HSE run on CsCd2InTe4 (cesium cadmium indium telluride) (P3121, #152) finished: calculated least direct gap = 1.32 eV, density = 5.23 g/cm³, energy above competing phases = 68 meV/atom
r²SCAN run on MgZn2S3 (magnesium zinc sulfide) (Cmc21, #36), absolute temperature 300 K finished: lattice thermal conductivity within one 100 nm grain (a) = 5.0 W/(m K), lattice thermal conductivity within one 100 nm grain (b) = 5.5 W/(m K), lattice thermal conductivity within one 100 nm grain (c) = 6.5 W/(m K)